Calculated properties

r²SCAN predicts that NiRuBe2 (space group Fm-3m, no. 225) has a conventional cell volume of 154.7 Å³ and a number of formula units Z of 4.